Computed values

* In8Se7S in P3m1: PBE+D3(BJ) unit-cell volume 462.8 Å³, number of formula units Z 1, volume per atom 28.92 Å³